DFT results

* Ta₄SnTe₄ [P4/mcc]: r²SCAN+rVV10 cell volume V 557.5 Å³, number of atoms in the cell 18
* Ga₄Ca [C2/m]: DFT-r2SCAN unit-cell volume (10 atoms) 198.5 Å³
* Zr2TiPdN [P4/mmm]: DFT-r2SCAN volume of the conventional unit cell 80.75 Å³, number of atoms in the cell 5, volume per atom 16.15 Å³
* Ba₈AsN₄ [C2/m]: r²SCAN+rVV10 cell volume 854.6 Å³, number of atoms in the cell 26, volume per atom 32.87 Å³
* Gd₅O₁₀Se₂Br₃ [C2/m]: r²SCAN+rVV10 unit cell volume (Z = 2) 676.4 Å³
* SnPbSSe [R3m]: DFT-r2SCAN volume of the unit cell (hexagonal axes, Z = 3) 326.8 Å³
* Ni₂PdSi₂ [P4/mbm]: DFT-r2SCAN cell volume V 118.9 Å³, number of formula units Z 2
* ZnMgO₂ [P6₃mc]: PET-MAD-S 1.6 (machine-learned potential) unit cell volume 94.52 Å³, number of formula units Z 2, volume per atom 11.82 Å³
* Zn₄HgS₅ [I4̄]: DFT-r2SCAN unit-cell volume 413.6 Å³, number of formula units Z 2
* Ti2Nb2VB6 [Cmmm]: DFT-r2SCAN unit-cell volume (22 atoms) 222.4 Å³
* La₂OS₂ [Ibam]: DFT-PBEsol unit-cell volume 433.6 Å³, number of atoms in the cell 20
* cerium(III) nitride [Fm3̄m]: HSE06+D3 volume of the conventional unit cell 133.6 Å³, number of atoms in the cell 8
* VCs₂Cl₄ [I4/mmm]: r²SCAN+U+rVV10 conventional cell volume 427.0 Å³, number of formula units Z 2
* LuLiRb₂Cl₆ [R3̄m]: DFT (LDA) unit-cell volume (hexagonal axes, 60 atoms) 1481 Å³
* LaAl3C3 [P63/mmc]: PET-OMat-S (machine-learned potential) volume of the conventional unit cell (14 atoms) 190.1 Å³
* MoCrMg₂O₈ [Amm2]: PET-OMat-S (machine-learned potential) unit cell volume 316.2 Å³, number of atoms in the cell 24